Calculated properties

AM05 run on ordered SnTaTe0.25Se0.75 (I4mm, #107), +2% (001) biaxial strain finished: average DOS within approximately ±0.4 eV of the Fermi level = 0.417 states/eV per atom
DFT (PBEsol) run on FKO4SZn (C2/c, #15) finished: E_f = -1.84 eV atom⁻¹